DFT results

r2SCAN+rVV10 with HSE06 band edges gives oxygen at the sulfur position in platinum sulfide PtS2 [R-3m, rhombohedral] (in the growth regime where the defect forms most readily) a ΔEf(q = 0) with the Fermi energy at the VBM of 1.36 eV and a ΔEf(q = -1) with the Fermi energy at the VBM of 3.51 eV. r2SCAN with HSE06 band edges predicts that a sodium-on-magnesium antisite defect in MgNa2Si5O12 [P2/c, monoclinic] (in the growth regime where the defect forms most readily) (remark: further charges may be stable) has a ΔEf(q = 0) with the Fermi energy at the VBM of 2.44 eV and a ΔEf(q = -1) with the Fermi energy at the VBM of 3.79 eV. r2SCAN+rVV10 with HSE06 band edges predicts that lithium at the strontium position in strontium calcium telluride SrCa2Te3 [Immm, orthorhombic] (in the growth regime where the defect forms most readily) (remark: further charges may be stable) has a ΔEf(q = +1) with the Fermi energy at the VBM of 1.45 eV, a ΔEf(q = 0) with the Fermi energy at the VBM of 1.05 eV and a ΔEf(q = -1) with the Fermi energy at the VBM of 1.18 eV. r2SCAN with HSE06 band edges predicts that Mg on Sc's site in Sc2S3 [C2/m] (site 2d at 0 0.5 0.5, in the growth that favours it most) has a ΔEf(q = +1) with the Fermi energy at the VBM of 1.50 eV, a ΔEf(q = 0) with the Fermi energy at the VBM of 1.40 eV and a ΔEf(q = -1) with the Fermi energy at the VBM of 1.42 eV. r2SCAN with HSE06 band edges predicts that interstitial H in delafossite AgRhO2 [R-3m] (in the growth that favours it most) (remark: further charges may be stable) has a ΔEf(q = +1) with the Fermi energy at the VBM of 1.13 eV and a ΔEf(q = -1) with the Fermi energy at the VBM of 4.70 eV. r2SCAN with HSE06 band edges predicts that Be vacancy in Be2PN3 [Cmc21] (in the growth that favours it most) has a ΔEf(q = +2) with the Fermi energy at the VBM of 4.31 eV, a ΔEf(q = -1) with the Fermi energy at the VBM of 6.67 eV and a ΔEf(q = -2) with the Fermi energy at the VBM of 9.23 eV. r2SCAN with HSE06 band edges gives praseodymium at the silver position in silver magnesium gallium fluoride AgMgGaF6 [P-31c, trigonal] (in the growth regime where the defect forms most readily) (remark: further charges may be stable) a ΔEf(q = +2) with the Fermi energy at the VBM of -1.09 eV. r2SCAN+rVV10 with HSE06 band edges gives arsenic at the selenium position in Ba2TeSe2 [I4/mmm, tetragonal] (in the growth regime where the defect forms most readily) a ΔEf(q = +1) with the Fermi energy at the VBM of 1.54 eV, a ΔEf(q = 0) with the Fermi energy at the VBM of 1.78 eV and a ΔEf(q = -1) with the Fermi energy at the VBM of 2.61 eV. r2SCAN with HSE06 band edges gives magnesium at the aluminum position in silver gallium aluminum oxide Ag2GaAlO4 [P-3m1, trigonal] (chemical potential limit: equilibrium with host decomposition phases) (remark: further charges may be stable) a ΔEf(q = 0) with the Fermi energy at the VBM of 1.54 eV and a ΔEf(q = -1) with the Fermi energy at the VBM of 1.90 eV. r2SCAN with HSE06 band edges gives a silicon self-interstitial in SrSiN2 [P2_1/c, monoclinic] (in the growth regime where the defect forms most readily) (remark: further charges may be stable) a ΔEf(q = +4) with the Fermi energy at the VBM of 0.22 eV, a ΔEf(q = +2) with the Fermi energy at the VBM of 1.61 eV, a ΔEf(q = +1) with the Fermi energy at the VBM of 3.55 eV and a ΔEf(q = 0) with the Fermi energy at the VBM of 6.09 eV. r2SCAN+rVV10 with HSE06 band edges gives the hydrogen interstitial in Zn4TeSe3 [R3m, rhombohedral] (in the growth regime where the defect forms most readily) a ΔEf(q = +1) with the Fermi energy at the VBM of 1.62 eV and a ΔEf(q = -1) with the Fermi energy at the VBM of 3.11 eV. r2SCAN with HSE06 band edges predicts that Ge on Sb's site in half-Heusler YPdSb [F-43m] (in the growth that favours it most) has a ΔEf(q = 0) with the Fermi energy at the VBM of 0.41 eV and a ΔEf(q = -1) with the Fermi energy at the VBM of 0.42 eV. r2SCAN with HSE06 band edges gives phosphorus at the silicon position in fresnoite (TiBa2Si2O8) (in the growth regime where the defect forms most readily) (remark: further charges may be stable) a ΔEf(q = +1) with the Fermi energy at the VBM of -3.40 eV and a ΔEf(q = -1) with the Fermi energy at the VBM of 6.72 eV. r2SCAN+rVV10 with HSE06 band edges gives fluorine at the selenium position in magnesium mercury selenide MgHg2Se3 [Imm2, orthorhombic] (Wyckoff site 2b, x = 0, y = 0.5, z = 0.27, growth conditions minimizing the defect formation energy) a ΔEf(q = +1) with the Fermi energy at the VBM of 0.30 eV, a ΔEf(q = 0) with the Fermi energy at the VBM of 1.26 eV and a ΔEf(q = -1) with the Fermi energy at the VBM of 2.59 eV. r2SCAN with HSE06 band edges predicts that chromium at the zirconium position in cesium zirconium fluoride Cs2ZrF6 [P-3m1, trigonal] (in the growth regime where the defect forms most readily) has a ΔEf(q = +1) with the Fermi energy at the VBM of -2.44 eV, a ΔEf(q = -1) with the Fermi energy at the VBM of 4.87 eV and a ΔEf(q = -2) with the Fermi energy at the VBM of 13.93 eV. r2SCAN with HSE06 band edges predicts that a potassium-on-cadmium antisite defect in K2CdSe2O6 [R-3m, rhombohedral] (in the growth regime where the defect forms most readily) (remark: further charges may be stable) has a ΔEf(q = 0) with the Fermi energy at the VBM of 1.55 eV and a ΔEf(q = -1) with the Fermi energy at the VBM of 2.93 eV.